When BiPd6Mg (P4/mmm) is calculated with r2SCAN, the resistivity–mean free path product along the worst axis is 17.5 ×10⁻¹⁶ Ω m².

When In2Zn9Y (R-3m) is calculated with r2SCAN, the resistivity–mean free path product along the worst axis is 20.6 ×10⁻¹⁶ Ω m².

When Ga2Ir4MgSc (P4/mmm) is calculated with r2SCAN, the resistivity–mean free path product along the worst axis is 18.7 ×10⁻¹⁶ Ω m².

When NiNa2IO6 (C2/m) is calculated with r2SCAN, the resistivity–mean free path product along the worst axis is 32.0 ×10⁻¹⁶ Ω m² and the spin polarization P of the electric current is -100 %.

We ran r2SCAN on Zn5Cu (Pmma) and found that its resistivity–mean free path product along the worst axis is 11.5 ×10⁻¹⁶ Ω m².

We ran r2SCAN on NiPrGe2 (Cmcm) and found that its resistivity–mean free path product along the worst axis is 23.1 ×10⁻¹⁶ Ω m².

We ran r2SCAN on La5CuIn4 (P4/mmm) and found that its resistivity–mean free path product along the worst axis is 29.3 ×10⁻¹⁶ Ω m² and its spin polarization P of the electric current is -5 %.

When CaAs2 (Cmcm) is calculated with r2SCAN, the resistivity–mean free path product along the worst axis is 282 ×10⁻¹⁶ Ω m².

When RhCoY4 (C2/c) is calculated with r2SCAN, the resistivity–mean free path product along the worst axis is 58.4 ×10⁻¹⁶ Ω m² and the spin polarization P of the electric current is -48 %.

We ran r2SCAN on Cu4La2CaSi4 (Immm) and found that its resistivity–mean free path product along the worst axis is 48.1 ×10⁻¹⁶ Ω m².

We ran r2SCAN on Ti10Ge3As3 (P-62m) and found that its resistivity–mean free path product along the worst axis is 37.6 ×10⁻¹⁶ Ω m².

When VNi3Pd2 (Cmmm) is calculated with r2SCAN, the resistivity–mean free path product along the worst axis is 16.0 ×10⁻¹⁶ Ω m² and the spin polarization P of the electric current is 2 %.

When 1T-TiSeS (P3m1) is calculated with r2SCAN+rVV10, the resistivity–mean free path product along the worst axis is 520 ×10⁻¹⁶ Ω m².

We ran r2SCAN+rVV10 on SrLa2Se3 (Immm) and found that its resistivity–mean free path product along the worst axis is 24.8 ×10⁻¹⁶ Ω m².

We ran r2SCAN on TlRh2Ce2 (P4/mbm) and found that its resistivity–mean free path product along the worst axis is 21.4 ×10⁻¹⁶ Ω m².

We ran r2SCAN on GaAg2La (Amm2) and found that its resistivity–mean free path product along the worst axis is 27.4 ×10⁻¹⁶ Ω m².